| compound | space group | functional | result |
|---|---|---|---|
| Hf3TiS8 | P-4m2 | MACE-MPA-0 (machine-learned potential) | cell volume 239.4 Å³; number of formula units Z 1; volume per atom 19.95 Å³ |
| ordered In0.5Sc0.5N | P3m1 | LAK | cell volume (4 atoms) 61.88 Å³; volume per atom 15.47 Å³ |
| LiCu2P2 | I4/mmm | rev-vdW-DF2 | cell volume 143.3 Å³; number of formula units Z 2 |
| LaBiOSe2 | P4/nmm | vdW-DF-cx | cell volume 246.1 Å³; number of formula units Z 2 |